crystal & symmetry & functional & result \\
\hline
teepleite (Na2H4BO4Cl) & - & MACE-MPA-0+D3(BJ) (machine-learned potential) & conventional cell volume 250.1 Å³; number of formula units Z 2 \\
lithium neptunium vanadium selenide (Li4Np3VSe8) & R-3m & DFT (r2SCAN) & conventional cell volume (hexagonal axes, Z = 3) 1104 Å³ \\
La4YSc3O12 & P-1 & MACE-MPA-0 (machine-learned potential) & conventional cell volume 280.8 Å³; number of atoms in the cell 20; volume per atom 14.04 Å³ \\
Sc3Ni2Si3 & Cmcm & DFT (r2SCAN) & conventional cell volume 499.5 Å³; number of atoms in the cell 32 \\